* Pd₃S₈ (space group P1̄): the RPA on formation and cohesion (on r²SCAN's orbitals) energy of formation from the elements within the RPA -0.16 eV atom⁻¹, E_coh (RPA) 3.13 eV atom⁻¹